First-principles data

crystal & space group & system & theory & formation energy [eV per atom] \\
\hline
calcium titanium oxide (CaTi$_2$O$_4$) & Cmcm, #63 & spin-paired calculation & r2SCAN+U & -3.19 \\